Calculated properties

MnPtSb in F-43m; r2SCAN meta-GGA; unit-cell volume (12 atoms) 239.8 Å³
C4H6O2Te2 in P-1; r2SCAN+D3(BJ); unit-cell volume (28 atoms) 367.0 Å³
Si3GeO8 in R-3; CHGNet 0.3.0 (machine-learned potential); unit-cell volume (hexagonal axes) 283.8 Å³; number of formula units Z 3
HfNbSe4 in P2/m; optPBE-vdW; unit-cell volume (6 atoms) 146.4 Å³; volume per atom 24.40 Å³
LiFeAs2O7 in C2; vdW-DF-C09; unit-cell volume 258.9 Å³; number of formula units Z 2; volume per atom 11.77 Å³
LiCuZnSiS4 in P-421m; HSE06 hybrid DFT; unit-cell volume (16 atoms) 313.8 Å³
La4Ag3Au in P4/mmm; DFT (PBEsol); unit-cell volume 209.6 Å³; number of formula units Z 1
MoCo2Cu in I4/mmm; TM; unit-cell volume 92.90 Å³; number of atoms in the cell 8; volume per atom 11.61 Å³
TaW2N3 in P-6m2; DFT-LDA; unit-cell volume (Z = 1) 60.86 Å³
C12H12O4 in C2/m; r2SCAN+D3(BJ); unit-cell volume 478.5 Å³; number of formula units Z 2
Cs2Cu2TiGeO6 in P21/m; r2SCAN meta-GGA; unit-cell volume 436.8 Å³; number of atoms in the cell 24
Rh3NiGa2 in P4/mmm; PET-OMat-S (machine-learned potential); unit-cell volume 81.39 Å³; number of formula units Z 1
HfIrSi2 in Pmn21; HSE06 hybrid DFT; unit-cell volume (Z = 2) 121.1 Å³
InB5N6 in P-6m2; r2SCAN+D3(BJ); unit-cell volume (Z = 1) 134.7 Å³
NaAgPbF6 in P42nm; r2SCAN meta-GGA; unit-cell volume 287.5 Å³; number of atoms in the cell 18
Rb2AgTaSe4 in C2; r2SCAN meta-GGA; unit-cell volume (Z = 2) 540.0 Å³